We ran r2SCAN+rVV10 on Br3 K1 Ni1 (I4/mcm, #140) and found that its unit cell volume (Z = 4) is 511.8 Å³.